r2SCAN predicts that orthorhombic PbZrS$_{3}$ in Pnma has a rate of change of the band gap with pressure of -97.2 meV/GPa, a calculated band-gap deformation potential dE_g/d ln V of 2.88 eV, a calculated V(∂E$_{g}$^dir/∂V) of 2.82 eV and a bulk modulus of elasticity of 29.6 GPa.

r2SCAN+rVV10 gives MnTiS4 in P2/m a rate of change of the band gap with pressure of -87.5 meV/GPa, a calculated band-gap deformation potential dE_g/d ln V of 2.63 eV, a calculated V(∂E$_{g}$^dir/∂V) of 2.73 eV, a volume dependence of the magnetic moment, ∂ln m/∂ln V of 0.22 and a bulk modulus of elasticity of 30.1 GPa.